First-principles data

1. Y2GeTe4 (space group #13): r2SCAN+rVV10 unit cell volume 455.1 Å³, number of atoms in the cell 14
2. PbSiC2 (space group #156): DFT-LDA unit cell volume 53.29 Å³, number of formula units Z 1
3. Nb2S3O (space group #6): HSE06+D3(BJ) unit cell volume 104.3 Å³, number of formula units Z 1, volume per atom 17.39 Å³
4. TiMg4Si3O12 (space group #1): HSE06 hybrid DFT unit cell volume 218.0 Å³, number of formula units Z 1
5. PtRhSr2Si2 (space group #115): vdW-DF3-opt2 unit cell volume 138.9 Å³, number of formula units Z 1
6. MoMnTbO6 (space group #12): r2SCAN+U unit cell volume 419.8 Å³, number of formula units Z 4
7. MoS3 (space group C2): r2SCAN+rVV10 unit cell volume 1976 Å³, number of atoms in the cell 96
8. MnCu2KO6 (space group #63): r2SCAN+U unit cell volume (40 atoms) 550.4 Å³
9. CsCl-type LiAu (space group Pm-3m): r2SCAN meta-GGA unit cell volume (Z = 1) 29.98 Å³, volume per atom 14.99 Å³
10. Hf2LaKO6 (space group #123): MACE-MPA-0+D3(BJ) (machine-learned potential) unit cell volume 138.0 Å³, number of atoms in the cell 10
11. La4LiB3N6 (space group #229): DFT (PBE) unit cell volume 404.6 Å³, number of formula units Z 2
12. velikite (SnHgCu2S4): r2SCAN meta-GGA unit cell volume (Z = 2) 341.4 Å³, volume per atom 21.34 Å³
13. SiC (space group #136): DFT (PBEsol) unit cell volume (8 atoms) 86.88 Å³
14. TiOF2 (space group #152): DFT (PBEsol) unit cell volume 166.1 Å³, number of atoms in the cell 12
15. LiAgSnSbAs (space group Pmm2): WC unit cell volume 123.2 Å³, number of atoms in the cell 5, volume per atom 24.63 Å³
16. CrTiBa2O6 (space group #123): SevenNet-l3i5 (machine-learned potential) unit cell volume (10 atoms) 130.6 Å³
17. Zn2Mg6La (space group #123): r2SCAN meta-GGA unit cell volume (Z = 1) 203.8 Å³
18. Zn2CdSeTe2 (space group #156): r2SCAN meta-GGA unit cell volume (Z = 1) 170.9 Å³
19. Rh4La2P3 (space group #119): r2SCAN meta-GGA unit cell volume 322.7 Å³, number of formula units Z 2
20. tetragonal LaC2 (space group I4/mmm): optB88-vdW unit cell volume (6 atoms) 102.1 Å³, volume per atom 17.02 Å³
21. SnO2 (space group #194): DFT (PBEsol) unit cell volume (12 atoms) 346.0 Å³, volume per atom 28.83 Å³
22. Heusler SnCuNi2: MACE-MPA-0 (machine-learned potential) unit cell volume 213.3 Å³, number of formula units Z 4
23. C6H12N2O5S (space group #2): r2SCAN+rVV10 unit cell volume (52 atoms) 426.9 Å³
24. Al6Se5S (space group #156): r2SCAN+D4 unit cell volume (12 atoms) 293.8 Å³
25. B6N5Sb (space group #189): DFT-LDA unit cell volume 126.1 Å³, number of atoms in the cell 12, volume per atom 10.51 Å³
26. CsYHgSe3 (space group Cmcm): DFT (PBE) unit cell volume (Z = 4) 786.7 Å³
27. PdGeSi (space group #107): r2SCAN meta-GGA unit cell volume (Z = 2) 94.63 Å³
28. GaAgO2 (space group #156): DFT (PBEsol) unit cell volume (4 atoms) 52.68 Å³
29. InMg2Rh3 (space group #123): r2SCAN meta-GGA unit cell volume (6 atoms) 92.00 Å³
30. MgO: DFT (PBEsol) unit cell volume (Z = 4) 74.60 Å³
31. CaSn(BO3)2 (space group R-3): r2SCAN+U unit cell volume (hexagonal axes) 330.3 Å³, number of atoms in the cell 30, volume per atom 11.01 Å³
32. LaNa2CsI6 (space group #146): DFT (PBEsol) unit cell volume (hexagonal axes) 1313 Å³, number of atoms in the cell 30, volume per atom 43.78 Å³